Within DFT (r2SCAN), trigonal SnSi5 (P-3m1, #164) is found to have a crystallographic density Dx of 3.21 g cm⁻³, an energy relative to competing phases of 98 meV per atom and an atomisation energy per atom of 4.34 eV/atom.
Within r²SCAN+rVV10, orthorhombic dicalcium plumbide (Ca2Pb) (Pnma, #62) is found to have a crystallographic density Dx of 4.96 g cm⁻³, an energy relative to competing phases of -88 meV per atom and an atomisation energy per atom of 3.23 eV/atom.
Within DFT (r2SCAN), TlCu2TaS4 (Ama2) is found to have a crystallographic density Dx of 5.65 g cm⁻³.
Within r²SCAN+rVV10, melt-quenched amorphous Ti0.6Zr0.4O2 (remark: a learned potential made the glass) is found to have a mass density ρm of 4.64 g cm⁻³.
rocksalt potassium chloride (Fm-3m, #225) was studied in DFT (r2SCAN), where its crystallographic density Dx equals 1.99 g cm⁻³, its energy relative to competing phases equals -341 meV per atom and its atomisation energy per atom equals 3.31 eV/atom. Experiment gives KCl (Fm-3m) a density of 1.99 g/cm³ (300 K) and a cohesive energy of 155 kcal/mol.
Within DFT (r2SCAN), GaMo3O6 (R3) is found to have a crystallographic density Dx of 6.21 g cm⁻³, an energy relative to competing phases of 115 meV per atom, an atomisation energy per atom of 5.51 eV/atom and a DOS at EF of 0.19 per eV per atom.
Within r²SCAN+rVV10, melt-quenched amorphous Ge–Sb–Se (30 at.% Ge, 10 at.% Sb and 60 at.% Se) (remark: a learned potential made the glass) is found to have a dens. of 4.650 g cm⁻³, a Young modulus of 20.182 GPa, a mean coordination of 2.703, an average nearest-neighbor bond length of 2.461 angstrom and a formation energy per atom (E_form) of -0.181 eV/atom.
tetragonal Ag2BeGeS4 (I-4, #82) was studied in DFT (r2SCAN), where its crystallographic density Dx equals 4.47 g cm⁻³, its energy relative to competing phases equals -2 meV per atom and its atomisation energy per atom equals 3.69 eV/atom.